When Sc3AsTe2 (C2/m, monoclinic) is calculated with DFT (r2SCAN), the n(Te 5s) per atom summed over filled states is 1.7, the centroid of the occupied Te 5s PDOS (EF = 0) is -12.56 eV, the n(Te 5p) per atom summed over filled states is 4.7 and the centroid of the occupied Te 5p PDOS (EF = 0) is -4.19 eV. We ran DFT (r2SCAN) on IrCa3N3 (Cmcm, orthorhombic) and found that its one-dimensional rms displacement of Ca atoms at 298 K is 0.081 Å, its one-dimensional rms displacement of Ir atoms at 298 K is 0.066 Å and its one-dimensional rms displacement of N atoms at 298 K is 0.084 Å. When IrNiCa2O6 (C2/m, monoclinic) is calculated with r²SCAN+U shifted to the HSE06 gap, the refractive index in the long-wavelength limit is 2.60, the ion-clamped dielectric constant is 6.77, the index of refraction at 589 nm is 3.46, the birefringence Δn at long wavelengths is 0.080, the birefringence at a wavelength of 589 nm is 0.532 and the energy at which direct absorption first reaches 1 per micrometre is 1.94 eV. We ran GAM on a neutral O interstitial in Pd5Ag (P4/mmm) (54-atom cell, Pd-rich) (remark: doubtful: it includes the strain energy of another functional's geometry) and found that its formation energy E_f is 1.98 eV. We ran r²SCAN+rVV10 on UCdTl2S4 (P2/m, monoclinic) and found that its saturation magnetic polarisation Js is 0.12 T. When YCo6P4 (P-6m2) is calculated with DFT (r2SCAN), the calculated energy band gap is 0.00 eV. When RuFeHfSi (F-43m, cubic) is calculated with r²SCAN shifted to the HSE06 gap, the absorption coefficient at 589 nm from direct transitions is 12 per μm and the photovoltaic efficiency limit of a 0.5 μm film from direct optical transitions is 29.5 %. We ran DFT (r2SCAN) on the (100) surface plane of A15 Cr3Ge (top layer Cr, then Cr2Ge) and found that its work function Φ is 3.47 eV. When ordered Ba0.5Sr1.5CuSi2O7 (Cm, monoclinic) is calculated with AM05+U (remark: doubtful: it includes the strain energy of another functional's geometry), the energy of mixing ΔE_mix (reference states: Ba2CuSi2O7 and Sr2CuSi2O7, both in space group P-421m) is 0.111 meV/atom. When RaPbI4 (C2/m) is calculated with r²SCAN+SOC, the valence-band spin splitting Δv is 0.00 meV, the coefficient α of the SOC-induced valence-band spin splitting is 0.00 eV Å, the spin-orbit-induced spin splitting in the conduction band is 0.00 meV and the conduction band spin splitting parameter αc is 0.00 eV Å. When Bi2LaO4Cl (P4/mmm, tetragonal) (under biaxial strain of +1% in the (001) plane, other dimensions fixed) is calculated with DFT (PBEsol), the hole effective mass (harmonic mean over directions) is 1.062 m_0, the median photon energy hν for optical transitions is 5.921 eV, the energy relative to the unstrained structure is 2.180 meV/atom and the mean biaxial stress (tension positive) is 2.290 GPa. When positive charge carriers (holes) in GaBa2SbO (P21/m, monoclinic) is calculated with r²SCAN+SOC (remark: The undoped crystal's own electrons and holes change the coefficient by 10 μV/K or more up to 10¹⁹ per cm³ at 600 K and up to 10²⁰ at 900 K, and the second set's often at heavier doping and lower temperature too. Those values, of which some even have their sign reversed, hang on the gap, and on giving electrons and holes the same relaxation time. r2SCAN usually makes a gap too narrow. HSE06 gives these bands a gap of 0.51 eV), the largest ratio of power factor to scattering time at 300 K is 8.7 ×10¹⁰ W/(m K² s) and the largest ratio of power factor to scattering time at 900 K is 24 ×10¹⁰ W/(m K² s).